Calculated properties

Crystal  Space group  Theory  Result
TiCo2Si  Fm-3m, No. 225  r²SCAN  unit cell volume (Z = 4) 186.2 Å³; volume per atom 11.64 Å³
In2AlNAs2  P-3m1  PET-OMAD-S (machine-learned potential)  unit cell volume 105.6 Å³; number of atoms in the cell 6
In2Ga2Se5Te  Cm  rVV10  volume of the conventional unit cell 564.1 Å³; number of atoms in the cell 20
antiferrodistortive TiSrO3  -  GGA-PBE  unit cell volume (20 atoms) 243.0 Å³
PtTaGe  P21/m, No. 11  PET-OMat-S (machine-learned potential)  volume of the conventional unit cell 99.29 Å³; number of formula units Z 2
ZnHgYLa  F-43m, No. 216  AM05  unit cell volume (16 atoms) 394.1 Å³; volume per atom 24.63 Å³
K2LiCrH6  P-3m1  WC  volume of the conventional unit cell 137.2 Å³; number of atoms in the cell 10
ordered MgSe0.25Te0.75  P3m1, No. 156  MACE-MPA-0+D3(BJ) (machine-learned potential)  unit cell volume 250.1 Å³; number of atoms in the cell 8
CoSr2TeO6  P-1, No. 2  r2SCAN+U  cell volume V 126.1 Å³; number of formula units Z 1
AlGa2In2N5  I-4m2, No. 119  GFN1-xTB (tight binding)  unit-cell volume 288.5 Å³; number of formula units Z 2
AgCuBeGeSe4  I-4, No. 82  r²SCAN  cell volume V 347.2 Å³; number of formula units Z 2
1T-HfSe2  P-3m1, No. 164  rev-vdW-DF2  unit cell volume (3 atoms) 74.48 Å³
SnBr4  P-43m, No. 215  rev-vdW-DF2  unit cell volume (5 atoms) 182.3 Å³
C8H24InPSi2  P-1  r2SCAN+rVV10  volume of the conventional unit cell (Z = 2) 707.8 Å³
AuPdV3  I4mm, No. 107  r²SCAN  volume of the conventional unit cell (10 atoms) 146.0 Å³
ZrTiPd2Cu2In2  P-4m2  SevenNet-0 (machine-learned potential)  unit cell volume 134.2 Å³; number of formula units Z 1; volume per atom 16.78 Å³